| Formula | Symmetry | System | Functional | Remark | Result |
|---|---|---|---|---|---|
| alpha-alumina | - | complex of a substitutional lanthanum impurity at the aluminum site and a substitutional carbon impurity at the aluminum site | HSE06 hybrid DFT | - | transition level above valence band (+2/+1) 1.12 eV; transition level below conduction band (+2/+1) 6.99 eV; transition level above valence band (+1/0) 4.51 eV; transition level below conduction band (+1/0) 3.60 eV; transition level above valence band (0/-1) 5.13 eV; transition level below conduction band (0/-1) 2.98 eV |
| Hg2P2O7·2H2O | P-1 | Li on Hg's site, site 2i at 0.19 0.23 0.02 | HSE06 hybrid DFT | further charges may be stable | transition level above valence band (0/-1) 0.66 eV; transition level below conduction band (0/-1) 3.11 eV |
| AgC₆F₅ (pentafluorophenylsilver) | Cmcm, #63 | carbon-site vacancy, site 4c at 0 0.4 0.25 | r²SCAN+rVV10 with HSE06 band edges | further charges may be stable | transition level above valence band (0/-1) 2.12 eV; transition level below conduction band (0/-1) 1.88 eV; transition level above valence band (-1/-2) 3.54 eV; transition level below conduction band (-1/-2) 0.45 eV |
| epsilon-silver vanadium oxide | - | substitutional chlorine impurity at the oxygen site, site 4i at 0.18 0 0.02 | HSE06 hybrid DFT | - | transition level above valence band (+1/0) 1.48 eV; transition level below conduction band (+1/0) 0.41 eV |
| low quartz (silica) | - | substitutional hydrogen impurity at the oxygen site | r²SCAN with HSE06 band edges | - | transition level above valence band (+1/0) 4.98 eV; transition level below conduction band (+1/0) 2.80 eV; transition level above valence band (0/-1) 5.28 eV; transition level below conduction band (0/-1) 2.50 eV |
| Ga(IO₃)₃ (gallium iodate) | P6₃, #173 | oxygen-site vacancy, site 6c at 0.05 0.22 0.89 | HSE06 hybrid DFT | - | transition level above valence band (+2/0) 1.67 eV; transition level below conduction band (+2/0) 3.24 eV |
| CsKZrS₃ (cesium potassium zirconium sulfide) | C2/c, #15 | substitutional nitrogen impurity at the sulfur site, site 8f at 0.22 0.04 0.5 | HSE06 hybrid DFT | further charges may be stable | transition level above valence band (+3/+1) 0.39 eV; transition level below conduction band (+3/+1) 2.61 eV; transition level above valence band (+1/-1) 1.09 eV; transition level below conduction band (+1/-1) 1.91 eV |
| YScO₃ (yttrium scandate) | P6₃cm, #185 | substitutional zirconium impurity at the scandium site | DD-RSH-CAM | - | transition level above valence band (+1/0) 5.15 eV; transition level below conduction band (+1/0) 1.30 eV; transition level above valence band (0/-1) 5.73 eV; transition level below conduction band (0/-1) 0.72 eV |
| SrMgSi (strontium magnesium silicide) | Pnma, #62 | substitutional aluminum impurity at the magnesium site | r²SCAN with HSE06 band edges | - | transition level above valence band (+1/0) 0.35 eV; transition level below conduction band (+1/0) 0.01 eV |
| Dy-Ni-Bi compound DyNiBi | F-43m, #216 | bismuth-site vacancy | r²SCAN with HSE06 band edges | 4f levels left out | transition level above valence band (+1/0) 0.04 eV; transition level below conduction band (+1/0) 0.27 eV |
| chalcopyrite-type CuPN₂ | - | hydrogen in an interstitial position | r²SCAN with HSE06 band edges | further charges may be stable | transition level above valence band (+1/-1) 2.18 eV; transition level below conduction band (+1/-1) 1.10 eV |
| anatase titanium dioxide | - | nitrogen in an interstitial position | DD-RSH-CAM | - | transition level above valence band (+5/+3) 2.09 eV; transition level below conduction band (+5/+3) 2.56 eV; transition level above valence band (+3/+2) 2.71 eV |